Formula	Symmetry	System	Method	Result
tetragonal tungsten bronze Ba$_{3}$Nb$_{5}$O$_{15}$	-	-	r2SCAN meta-GGA	bulk modulus K 171 GPa
Cu2 O11 Ta4	C2/c	-	r2SCAN shifted to the HSE06 gap	long-wavelength refractive index 2.27; high-frequency dielectric constant ε$_{∞}$ 5.15; n at 589 nm 2.39; long-wavelength Δn 0.098; birefringence (λ = 589 nm) 0.156; optical absorption edge at 1 μm⁻¹ (direct transitions only) 2.81 eV
Ca1 S5 Si2	I$\bar{4}$2d	-	HSE06 hybrid DFT	calculated band gap E$_{g}$ 3.44 eV
SrGe2P2	P42mc	-	r2SCAN meta-GGA	highest LO frequency of the IR-active modes 380 1/cm
Al3 Co2 Cu1	Cmmm	-	DFT (PBEsol)	lowest zone-centre optic mode frequency (negative when imaginary) 86.69 1/cm
Mn4 Mo1 V1	C2	-	r2SCAN + SOC	magneto-crystalline anisotropy energy density K$_{MCA}$ 1.41 MJ/m³; MAE 0.14 meV per magnetic atom
Al2 C1 Y6	Fm$\bar{3}$m	-	r2SCAN meta-GGA	Y–C nearest-neighbor distance 2.39 angstrom; Y–Al nearest-neighbor distance 3.43 angstrom
Pt4SeS3	P-4m2	-	r2SCAN meta-GGA	ab-plane hole mass 0.65 m_0; m*$_{h}$,∥c 2.8 m_0
Cu2 Ga1 Ni3	Cmmm	-	r2SCAN meta-GGA	elastic constant C$_{11}$ 258 GPa; elastic constant C$_{12}$ 134 GPa; elastic constant C$_{13}$ 176 GPa; elastic constant C$_{22}$ 257 GPa; elastic constant C$_{23}$ 184 GPa; elastic constant C$_{33}$ 213 GPa
Ba3 O6 Sb1	R$\bar{3}$	-	r2SCAN meta-GGA	formation energy from the elements -2.39 eV/atom
lithium tantalate (11$\bar{2}$0)/iridium trifluoride (11$\bar{2}$0) heterostructure	-	-	r2SCAN+rVV10 with HSE06 band edges	valence band offset of LiTaO$_{3}$ with respect to IrF$_{3}$ -2.21 eV; conduction band offset of LiTaO$_{3}$ with respect to IrF$_{3}$ -0.192 eV
Cl1 H1 Te1 Zr1	R3m	-	SevenNet-0+D3(BJ) (machine-learned potential)	bulk modulus K 36 GPa
Pd3 Sr3 Zn8	Immm	-	r2SCAN meta-GGA	orbital-resolved DOS at E$_{F}$ for Sr 4d (eV⁻¹ per Sr atom) 0.54; orbital-resolved DOS at E$_{F}$ for Pd 4d (eV⁻¹ per Pd atom) 0.15; orbital-resolved DOS at E$_{F}$ for Zn 3d (eV⁻¹ per Zn atom) 0.006
AgAu5In2	Pmm2	on the lattice of CoAu5In2	r2SCAN meta-GGA	DOS near E$_{F}$ (about ±0.2 eV) 0.301 states/eV per atom
manganese sulfite	R$\bar{3}$	absolute temperature 300 K	r2SCAN+U	frequency ω at which the normalized cumulative κ$_{L}$ reaches 50% 53 1/cm; frequency ω at which the normalized cumulative κ$_{L}$ reaches 90% 141 1/cm
Mg1 Ni1 O9 P2 Ti1	Pnma	-	r2SCAN+U	average volume per atom 11.6 A^3/atom